Calculated properties

According to r2SCAN+rVV10 with HSE06 band edges, a SrY₂O₄ (001)/Ca₂GeO₄ (100) junction has a barrier height for holes going from SrY₂O₄ to Ca₂GeO₄ of 0.73 eV and a barrier height for electrons going from Ca₂GeO₄ to SrY₂O₄ of 0.58 eV. At the r2SCAN+rVV10 level, Ag2PbPuCl8 [P-1] shows an electron effective mass of 33.00 m0. At the r2SCAN+rVV10 level, Br6 In2 Pb1 Zn1 [R3̄, No. 148] shows an electric field gradient V_zz at In of 0.59 ×10²¹ V/m², an electric field gradient asymmetry η at the indium nucleus of 0.00, an absolute value of the nuclear quadrupole coupling constant of indium of 11.0 MHz, a maximum indium nuclear quadrupole resonance (NQR) frequency of 1.83 MHz, an electric field gradient V_zz at Br of 19.9 ×10²¹ V/m² and an electric field gradient asymmetry η at the bromine nucleus of 0.03. At the r2SCAN+rVV10 level, P1 Se4 Sm1 [P1̄, No. 2] shows a cell volume per atom of 27.6 A^3/atom. At the r2SCAN shifted to the HSE06 gap level, ScPO₄ (scandium orthophosphate) [P6₃mc, No. 186] shows a long-wavelength refractive index of 1.46, an optical dielectric constant of 2.13, a real refractive index (589 nm) of 1.48, a long-wavelength birefringence of 0.000, a Δn at 589 nm of 0.000 and a V-number of 45. According to HSE, ZnMoTeO6 [P21212] has a calculated direct band gap of 4.25 eV. At the r2SCAN+rVV10 level, MoSeS (molybdenum sulfoselenide) [P3̄m1, No. 164] shows a shear elastic modulus of 29 GPa and an E-modulus of 74 GPa. At the r2SCAN+SOC level, Au1 Cl1 Rb2 [Cmcm, No. 63] shows a formation enthalpy of -1.25 eV/atom. According to r²SCAN, Co1 Y1 [I4₁/amd, No. 141] has a volumetric mass density of 5.87 g/cm^3, an energy above the lowest-energy combination of other phases of 36 meV/atom, a cohesive energy of 4.50 eV/atom and a D(E_F) of 0.55 per eV per atom. According to r²SCAN, Fe1 Ir3 [P4/mmm, No. 123] has a σ_abs/V for a small spherical nanoparticle in water at λ = 400–700 nm of 7.7 μm²/μm³ and a σ_abs/V for a small spherical nanoparticle in water at λ = 700–1350 nm of 2.2 μm²/μm³. At the r2SCAN+rVV10 level, C12H16O6 [P-1] shows an E above hull of 197 meV/atom, a cohesive energy of 4.73 eV/atom and a volumetric mass density of 1.43 g/cm^3. According to PET-OMAD-S (machine-learned potential), Be1 Hg1 S3 Zn1 [Imm2, No. 44] (+0.75% biaxial strain in the (100) plane) has a strain-induced change in total energy of 0.888 meV/atom and an average in-plane stress (tensile positive) of 1.006 GPa. According to r2SCAN+U, Ni2InTaO6 [R3] has a cell volume per atom of 11.1 A^3/atom. According to r²SCAN, Co1 V2 [I4/mcm, No. 140] has a cell volume per atom of 12.4 A^3/atom. According to r2SCAN+U, Cr1 F6 In1 V1 [P312, No. 149] has a magnetic moment of 0.67 μ_B/atom. According to r2SCAN+rVV10 with HSE06 band edges, a CaTiO₃ (010)/BaO₂ (001) junction has a barrier height for holes going from CaTiO₃ to BaO₂ of -0.878 eV and a barrier height for electrons going from BaO₂ to CaTiO₃ of -0.808 eV.